Calculated properties

## orthorhombic SnO [Pbca]
r2SCAN+rVV10 results
net spin moment: 0.0 Bohr magnetons per atom

## tetragonal CuAlSiSe₄ [I4̄]
DFT (r2SCAN) results
net spin moment: 0.0 Bohr magnetons per atom

## orthorhombic Mn₂O₃ [Ibca]
DFT (r2SCAN) results
net spin moment: 0.0 Bohr magnetons per atom

## triclinic CaCo₂(PO₄)₂ [P1̄]
r2SCAN+U results
net spin moment: 0.0 Bohr magnetons per atom

## huntite-type GdFe₃(BO₃)₄
vdW-DF-cx results
remark: in its own antiferromagnetic order
net spin moment: 0.0 Bohr magnetons per atom

## tetragonal La₃YCo₈P₈ [P4/mmm]
DFT (r2SCAN) results
net spin moment: 0.0 Bohr magnetons per atom

## hexagonal Co₃Cu [P6̄m2], +0.8% isotropic strain within the (0001) plane
rSCAN results
net spin moment: 1.3 Bohr magnetons per atom

## AuCu3-type LuPt₃
r2SCANh results
net spin moment: 0.1 Bohr magnetons per atom

## tetragonal ZnGa₂GeN₄ [I4̄2m]
r2SCAN+rVV10 results
net spin moment: 0.0 Bohr magnetons per atom

## orthorhombic RbCuHfSe₃ [Cmcm]
DFT (r2SCAN) results
net spin moment: 0.0 Bohr magnetons per atom

## rhombohedral BaAg₆F₁₂ [R3̄m]
DFT (r2SCAN) results
net spin moment: 0.0 Bohr magnetons per atom

## monoclinic RbNp(PO₄)₂ [C2/m]
r2SCAN+U results
net spin moment: 0.2 Bohr magnetons per atom